{"compound": "orthorhombic GeH₃Cl", "space_group": "Cmc2₁", "system": "at 3 GPa", "method": "MACE-MPA-0+D3(BJ) (machine-learned potential)", "volume [Å³/atom]": 14.2}
{"compound": "tetragonal BaMgSn intermetallic", "space_group": "P4/nmm", "method": "rev-vdW-DF2", "volume [Å³/atom]": 32.6}
{"compound": "monoclinic Li₉MnFe₆(PO₄)₈", "space_group": "Pm", "method": "r2SCAN+U", "volume [Å³/atom]": 10.3}
{"compound": "Cu4TiGeSe6", "space_group": "Cm", "method": "r²SCAN", "volume [Å³/atom]": 21.6}